First-principles data

Within r²SCAN, BaHf4(PO4)6 [R-3] is found to have an energy offset between the first and second valence bands of 0.00 eV.